According to PBEsol, S4Se4UZr3 [No. 6] has a mean U–neighbor distance (9 nearest neighbors) of 2.857 Å and a mean Zr–neighbor distance (9 nearest neighbors) of 2.793 Å.